Tm2PdSi3 (thulium palladium silicide) (space group P6/mmm, No. 191) / r²SCAN, with a core hole / mean Pd 3d5/2 BE (with core hole) 337.41 eV / maximum Pd 3d5/2 BE difference between sites 0.00 eV